Crystal & Symmetry & Theory & Result \\
\hline
ordered Zr$_{0.25}$Hf$_{0.75}$O$_2$ & C222 & DFT (PBEsol) & volume of the conventional unit cell 333.0 Å³; number of atoms in the cell 24 \\
ordered Sn$_{0.5}$Ge$_{0.5}$Se$_2$ & Cmmm & DFT (PBE) & unit cell volume 319.6 Å³; number of atoms in the cell 12; volume per atom 26.63 Å³ \\
Sr$_2$RuH$_6$ & Fm-3m & rMS-RPBEl & unit cell volume 453.8 Å³; number of formula units Z 4 \\
Mg6SnO3 & P-3m1 & r2SCAN meta-GGA & cell volume (10 atoms) 145.0 Å³ \\